First-principles data

BaPtSbO6 [P312]; r²SCAN; magnon energy bandwidth: 40 meV